Formula; Space group; System; Functional; Remark; Result; experiment
cristobalite-type BPO4; -; -; PBE0; -; "calculated smallest valence-to-conduction band separation at the same k-point 10.40 eV; crystal density 2.74 g/cm³"; density = 2.76 g/cm³ (high-cristobalite type, flotation)
rhombohedral ThTaN3; #161; (10-14) surface; r2SCAN meta-GGA; may be polar; surface formation energy 1.91 J m⁻²; -
rhombohedral RbBe2VF8; #148; -; r²SCAN+U; -; "Bader partial charge averaged over Rb sites 0.93 e; Bader partial charge averaged over Be sites 1.78 e; Bader partial charge averaged over V sites 2.17 e; Bader partial charge averaged over F sites -0.83 e"; -
rhombohedral Ti2PdAl3; #166; -; r²SCAN-L; -; heat of formation -0.62 eV/atom; -
orthorhombic TaNbMo2B4; #38; -; r2SCAN meta-GGA; -; "free-carrier plasma frequency 5.86 eV; rms electron group velocity at E_F 6.06 ×10⁵ m/s; ρλ 9.51 ×10⁻¹⁶ Ω m²; lowest plasma frequency ω_p 5.18 eV; largest principal plasma frequency 6.21 eV; best-axis ρλ 8.26 ×10⁻¹⁶ Ω m²"; -
monoclinic Pb2Sn4TeSe5; #5; -; r²SCAN+rVV10; doubtful: it includes the strain energy of another functional's geometry; mixing energy relative to PbSn2Te3 and PbSn2Se3 in the Immm structure 10.66 meV atom⁻¹; -
tetragonal Sc2TeO6; #136; vacant Te site, in the growth environment that most promotes this defect; r²SCAN with HSE06 band edges; -; "defect formation energy of the -3 charge state for E_F at the valence band edge 16.39 eV; defect formation energy of the -4 charge state for E_F at the valence band edge 18.54 eV; defect formation energy of the -6 charge state for E_F at the valence band edge 24.92 eV"; -
Ca (111) grown on CaAgP (0001); -; -; r²SCAN+rVV10; -; "minimum distance across the interface d_min 2.82 angstrom; interface dipole 1.12 eV"; -
triclinic C16H18N2O; #2; -; r²SCAN+rVV10; -; "energy above the hull (EAH) 158 meV atom⁻¹; cohesive energy 4.90 eV/atom; crystal density 1.28 g/cm³"; -
trigonal Fe2NbSb; #156; -; r²SCAN+rVV10; the magnetic order is undecided; net magnetic moment μ 0.67 μB per atom; -
monoclinic AgNiO2; #11; -; r2SCAN meta-GGA; -; net magnetic moment μ 0.00 μB per atom; -
C11H13Cl2N3O8; P21; -; r2SCAN meta-GGA; -; non-SOC r2SCAN band gap 2.83 eV; -